| Formula | Space group | Theory | Unit cell volume [Å³] | Number of atoms in the cell |
|---|---|---|---|---|
| Pb3ZnSeTe3 | P3m1 | MS2 | 303.5 | 8 |